Simulation summary

Q: What does r2SCAN give for the (101) tetragonal intermetallic PtCuIn4 surface in P4/mmm?
A: The surface energy γ is 0.84 J/m².

Task: estimate the HSE06 + spin-orbit coupling result for valence-band holes in rhombohedral Sb2Se3 in R-3c.
Answer: Seebeck coefficient at 600 K and a carrier concentration of 1e+18 cm⁻³ 75 uV/K, Seebeck coefficient at 600 K and a carrier concentration of 1e+19 cm⁻³ 216 uV/K and Seebeck coefficient at 600 K and a carrier concentration of 1e+20 cm⁻³ 78 uV/K

Q: What does r²SCAN+rVV10 give for cubic LaOs4Sb12 (lanthanum osmium antimonide) in Im-3?
A: The density ρ is 9.65 g/cm³, the E_hull (compound itself excluded from the hull) is -32 meV per atom, the atomisation energy per atom is 4.51 eV per atom and the Fermi-level density of states is 0.56 per eV per atom.

Q: What does r²SCAN+U give for Ti2Si2O7 in C2/m (remark: has imaginary modes)?
A: The minimum phonon frequency (negative if imaginary) is -149 cm-1, the frequency of the highest phonon mode is 1237 cm-1 and the maximum longitudinal phonon frequency at the Gamma point is 1237 cm-1.

Task: estimate the r²SCAN+rVV10 result for trigonal PdS2O6F2 in P-3 (at T = 300 K).
Answer: C_V per unit volume 2.03 MJ/(m³ K)

Task: estimate the r2SCAN result for hexagonal Sc4AuInC2 (scandium gold indium carbide) in P-6m2.
Answer: net spin magnetic moment including spin–orbit interaction 0.55 μB per formula unit

Q: What does r2SCAN give for hexagonal MgTiB4 (magnesium titanium boride) in P6/mmm?
A: The shear modulus is 165 GPa, the Young's modulus (Y) is 384 GPa, the Poisson ratio (ν) is 0.17, the density ρ is 3.52 g/cm³, the bulk modulus (K) is 188 GPa and the universal anisotropy index (5G_V/G_R + K_V/K_R − 6) is 1.5.

Task: estimate the r2SCAN result for ThNi2 in Cmmm.
Answer: E_form -0.37 eV per atom

Q: What does HSE06 give for orthorhombic BaCaCdSb2 (barium calcium cadmium antimonide) in Cmc21?
A: The a-axis length is 4.758 Å, the unit-cell parameter b is 18.80 Å, the lattice parameter c is 7.476 Å, the density ρ is 5.296 g/cm³, the average nearest-neighbor distance is 3.075 Å and the shortest Ca–neighbor distance in the first coordination shell is 3.178 Å.

Q: What does r²SCAN+rVV10 with HSE06 band edges give for Te-site N (N_Te) in tetragonal BaTe2 (barium telluride) in I4/mcm?
A: The zero-phonon line energy E_ZPL for capture of an electron by the defect with charge 0 is 0.88 eV, the lattice reorganization energy λ (e⁻ capture, initial q = 0) is 0.44 eV, the mean phonon energy of the q → q − 1 electron-capture transition with q = 0 is 25 meV, the classical electron capture barrier ΔE_b (initial charge 0) is 0.11 eV, the emission maximum assuming radiative electron capture by a center of charge 0 is 0.44 eV and the full width at half maximum of the emission band at 300 K for electron capture at charge 0 is 0.37 eV.

Task: estimate the HSE06 result for S vacancy in Mg5SeS4 in I4/mmm (site 4e at 0 0 0.1) (remark: further charges may be stable).
Answer: (2+/+) CTL above the VBM 2.20 eV, (2+/+) CTL below the CBM 1.32 eV, (+/0) CTL above the VBM 2.51 eV and (+/0) CTL below the CBM 1.00 eV

Task: estimate the r²SCAN+U+rVV10 result for monoclinic CrSbBr6 in C2.
Answer: shortest Cr–Br distance 2.52 Å and shortest Sb–Br distance 2.79 Å

Q: What does r2SCAN give for tetragonal intermetallic Cu2Ag7 in I4/mmm?
A: The E_form is 0.06 eV per atom.

Q: What does r²SCAN+U give for tetragonal Cu3ErPb2Sr2O8 in P4/mmm?
A: The average Bader volume of Sr is 16.4 Å^3, the average Bader volume of Pb is 22.1 Å^3, the average Bader volume of Er is 12.0 Å^3, the average Bader volume of Cu is 11.3 Å^3 and the average Bader volume of O is 13.1 Å^3.

Task: estimate the r2SCAN result for rhombohedral Ba7RhB6O18 in R-3.
Answer: ΔE_hull 0.0 meV per atom, atomisation energy per atom 6.18 eV per atom and density ρ 5.01 g/cm³

Task: estimate the HSE06 result for trigonal ZnTa2O6 (zinc tantalum oxide) in P321.
Answer: computed minimum direct energy gap 4.94 eV, computed E_g^SOC 4.78 eV and computed min. direct gap (incl. SOC) 4.91 eV
Experiment gives ZnTa2O6 (Pbcn) a band gap of 4.36 eV.

Task: estimate the r²SCAN+rVV10 result for orthorhombic La4SbTeS2 in Imma.
Answer: DOS(E_F) (with SOC) 0.48 per eV per atom

Q: What does the study of a defect (r²SCAN, along one configuration coordinate) give for N on O's site in Mg6NiO8 in Fm-3m?
A: The full width at half height of the defect luminescence band at 300 K is 0.56 eV and the defect Huang-Rhys factor S is 12.0.

Task: estimate the HSE06 result for triclinic PbCl6F2 in P-1.
Answer: computed electronic band gap 1.88 eV

Task: estimate the HSE06 + spin-orbit coupling result for NbO2 in C2/m.
Answer: thermopower S at 300 K (undoped, direction of third-highest electrical conductivity) 77 uV/K, thermopower S at 600 K (undoped, direction of third-highest electrical conductivity) -19 uV/K and thermopower S at 900 K (undoped, direction of third-highest electrical conductivity) -60 uV/K

Task: estimate the r²SCAN+rVV10 with HSE06 band edges result for O-site S (S_O) in monoclinic SnHPO4 in P21/c (on the 4e position, fractional coordinates 0.49, 0.08, 0.77).
Answer: zero-phonon line energy E_ZPL for capture of an electron by the defect with charge +1 3.05 eV, lattice reorganization energy λ (e⁻ capture, initial q = +1) 1.28 eV, mean phonon energy of the q → q − 1 electron-capture transition with q = +1 79 meV, classical electron capture barrier ΔE_b (initial charge +1) 0.62 eV, emission maximum assuming radiative electron capture by a center of charge +1 1.77 eV and full width at half maximum of the emission band at 300 K for electron capture at charge +1 0.78 eV

Q: What does r²SCAN+rVV10 give for monoclinic C9H6Cd2Cl3N7 in P21?
A: The shortest C–H distance is 1.08 Å, the N–N nearest-neighbor distance is 1.30 Å, the shortest C–N distance is 1.31 Å, the C–C nearest-neighbor distance is 1.38 Å, the shortest Cd–N distance is 2.34 Å and the shortest H–Cl distance is 2.44 Å.

Task: estimate the r²SCAN+rVV10 with HSE06 band edges result for Te-site F (F_Te) in tetragonal ZrOTe in P4/nmm (optimal growth conditions for forming the defect) (remark: further charges may be stable).
Answer: ΔE_f(q = +1) with the Fermi energy at the VBM 0.04 eV and ΔE_f(q = 0) with the Fermi energy at the VBM 1.29 eV

Task: estimate the r2SCAN result for Lu5Y3O12 in I212121.
Answer: volume per atom 14.3 Å³ per atom

Q: What does HSE06 + spin-orbit coupling give for valence-band holes in monoclinic CaZr4O9 (calcium zirconium oxide) in C2/m?
A: The Seebeck coefficient at 900 K and a carrier concentration of 1e+18 cm⁻³ is 805 uV/K, the Seebeck coefficient at 900 K and a carrier concentration of 1e+19 cm⁻³ is 607 uV/K, the Seebeck coefficient at 900 K and a carrier concentration of 1e+20 cm⁻³ is 410 uV/K and the Seebeck coefficient at 900 K and a carrier concentration of 1e+21 cm⁻³ is 228 uV/K.

Task: estimate the r²SCAN+U result for Ba2CaCoV2F14 in C2/c.
Answer: C11 100 GPa, C12 52.9 GPa, C13 39.0 GPa, C22 112 GPa, C23 47.5 GPa and C33 116 GPa

Q: What does r2SCAN give for tetragonal intermetallic Hf4CuIn in P4/mmm?
A: The ε_2 at 3 eV excluding the intraband (Drude) term is 15 and the ε_2 at 5 eV excluding the intraband (Drude) term is 9.9.

Q: What does r²SCAN + spin-orbit coupling give for Ag2HgSnTe2S2 in Fmm2 (remark: The undoped crystal's own electrons and holes change the coefficient by 10 μV/K or more up to 10¹⁹ per cm³ at 300 K, up to 10²⁰ at 600 K and up to 10²⁰ at 900 K, and the second set's often at heavier doping and lower temperature too. Those values, of which some even have their sign reversed, hang on the overlap, and on giving electrons and holes the same relaxation time. r2SCAN can close a real gap. HSE06 gives these bands a gap of 0.29 eV)?
A: The undoped conductivity σ along lattice vector a divided by scattering time τ at 300 K is 1.6 ×10¹⁸ per Ω m s, the undoped conductivity σ along lattice vector a divided by scattering time τ at 600 K is 4.3 ×10¹⁸ per Ω m s, the undoped conductivity σ along lattice vector a divided by scattering time τ at 900 K is 8.8 ×10¹⁸ per Ω m s, the intrinsic σ/τ along b at 300 K is 0.85 ×10¹⁸ per Ω m s, the intrinsic σ/τ along b at 600 K is 2.3 ×10¹⁸ per Ω m s and the intrinsic σ/τ along b at 900 K is 4.4 ×10¹⁸ per Ω m s.

Task: estimate the r2SCAN result for tetragonal intermetallic PdPt4Ag in P4/mmm.
Answer: plasma frequency ω_p 5.71 eV, √⟨v_F²⟩ 3.85 ×10⁵ m/s, resistivity–mean free path product (ρλ) 7.27 ×10⁻¹⁶ Ω m², lowest Drude plasma frequency 4.25 eV, maximum plasma energy ħω_p 6.32 eV and ρλ product along the best axis 5.97 ×10⁻¹⁶ Ω m²

Q: What does r2SCAN give for LaRhC2 in Cc?
A: The CIE L* is 72, the a* is 4, the CIE b* is -1 and the CIELAB chroma C* is 4.

Q: What does r2SCAN give for triclinic Tl2Zn(H2P2O7)2·2H2O in P-1?
A: The C45 is 0.3 GPa, the C46 is 0.6 GPa and the C56 is 0.5 GPa.

Q: What does r2SCAN give for V6MnAl in Pm-3?
A: The total magnetic moment per atom is 0.01 μ_B/atom.